Simulation summary

1. Ca₃FeScSi₃O₁₂ [Ia-3]: r2SCAN+U Sc-site Vzz 2.29 ×10²¹ V/m², electric field gradient asymmetry η at the scandium nucleus 0.00, magnitude of e²qQ/h at the Sc site 12.2 MHz, position of the highest-frequency peak in the scandium NQR spectrum 2.61 MHz, Si-site Vzz -1.68 ×10²¹ V/m², electric field gradient asymmetry η at the silicon nucleus 0.51
2. HfZrTiNb [P4mm]: r²SCAN color coordinate L* 81, CIELAB a* -1, CIELAB yellow-blue coordinate b* 4, C* 4
3. TlAlOS [Pca21]: r2SCAN+rVV10 shifted to the HSE06 gap refractive index for 589 nm light polarised parallel to the a-axis 2.68, RI at 589 nm (along b) 2.64, refractive index nc at 589 nm 2.78
4. TlTcBr₆ (thallium technetium bromide) [C2/m]: HSE theoretical band gap 0.6 eV